Calculated properties

We ran r2SCAN on Mg₂ZnSeS₂ (Cmc2₁) and found that its vibrational entropy (50 K) is 17.4 J/(mol K), its vibrational entropy (100 K) is 54.0 J/(mol K), its vibrational entropy (200 K) is 122.4 J/(mol K), its vibrational entropy (298 K) is 174.0 J/(mol K), its vibrational entropy (600 K) is 272.4 J/(mol K) and its vibrational entropy (1000 K) is 348.0 J/(mol K). When calcium iridium antimonide (Ca₄Ir₇Sb₆) (Im3̄m) is calculated with r2SCAN, the energy above hull is 0.0 meV/atom, the cohesive energy is 4.97 eV/atom, the states at Fermi level is 0.37 per eV per atom, the unenhanced Sommerfeld coefficient is 14.8 mJ/(mol K²), the density is 11.18 g/cm³ and the formation energy with spin-orbit coupling is -0.623 eV/atom. We ran r²SCAN+U on layered LiCrO2 (R-3m) and found that its vibrational entropy (50 K) is 0.8 J/(mol K), its vibrational entropy (100 K) is 7.2 J/(mol K), its vibrational entropy (200 K) is 31.2 J/(mol K), its vibrational entropy (298 K) is 56.4 J/(mol K), its vibrational entropy (600 K) is 115.2 J/(mol K) and its vibrational entropy (1000 K) is 163.2 J/(mol K). We ran r2SCAN on intermetallic Ba₂MgAg (Cmcm) and found that its energy above hull is 41 meV/atom, its cohesive energy is 2.29 eV/atom, its states at Fermi level is 1.02 per eV per atom, its unenhanced Sommerfeld coefficient is 9.56 mJ/(mol K²) and its density is 4.59 g/cm³. When barium tin vanadium fluoride (BaSn₂VF₈) (P1̄) is calculated with r²SCAN+U, the isochoric heat capacity (50 K) is 74 J/(mol K), the isochoric heat capacity (100 K) is 157 J/(mol K), the isochoric heat capacity (200 K) is 240 J/(mol K), the isochoric heat capacity (298 K) is 269 J/(mol K), the isochoric heat capacity (600 K) is 290 J/(mol K) and the isochoric heat capacity (1000 K) is 296 J/(mol K). We ran r2SCAN on Nb₁₀Si₃B₃ (Fmm2) and found that its energy above hull is 10 meV/atom, its cohesive energy is 6.78 eV/atom, its states at Fermi level is 0.24 per eV per atom, its unenhanced Sommerfeld coefficient is 9.1 mJ/(mol K²) and its density is 7.39 g/cm³. When Zr2IrRu3 (R-3m) (+0.75% biaxial strain in the (0001) plane) is calculated with PBEsol+DMFT, the electronic heat capacity coefficient γ is 23.670 mJ/(mol K²). We ran r2SCAN on CaSO₃ (P2₁/c) and found that its isochoric heat capacity (50 K) is 13.0 J/(mol K), its isochoric heat capacity (100 K) is 41.0 J/(mol K), its isochoric heat capacity (200 K) is 72.0 J/(mol K), its isochoric heat capacity (298 K) is 89.0 J/(mol K), its isochoric heat capacity (600 K) is 111.5 J/(mol K) and its isochoric heat capacity (1000 K) is 119.5 J/(mol K). When CaSO3 (phase not stated) is measured, the heat capacity is 91.7 J/(mol K) (298 K). When iron aluminum tin oxide (FeAl₁₅Sn₈O₃₂) (P1) is calculated with a learned potential, harmonic, at constant volume, without any electrons' part, on a structure that the potential relaxed and DFT didn't, the harmonic heat capacity at 298 K by a learned potential is 980 J/(mol K). We ran r2SCAN on intermetallic PdCu₅Au₄ (P4/mmm) and found that its energy above hull is 17 meV/atom, its cohesive energy is 3.80 eV/atom, its states at Fermi level is 0.27 per eV per atom, its unenhanced Sommerfeld coefficient is 6.4 mJ/(mol K²), its density is 14.12 g/cm³ and its formation energy with spin-orbit coupling is -0.086 eV/atom. When scandium iron boride (Sc₃Fe₇B₂) (R3̄m) is calculated with r2SCAN, the energy above hull is 49 meV/atom, the cohesive energy is 5.02 eV/atom, the states at Fermi level is 0.37 per eV per atom, the unenhanced Sommerfeld coefficient is 10.4 mJ/(mol K²) and the density is 5.96 g/cm³. We ran r2SCAN on scandium manganese cobalt germanide (ScMnCoGe₂) (I4̄m2) and found that its energy above hull is 55 meV/atom, its cohesive energy is 4.40 eV/atom, its states at Fermi level is 0.57 per eV per atom, its unenhanced Sommerfeld coefficient is 6.70 mJ/(mol K²) and its density is 6.54 g/cm³.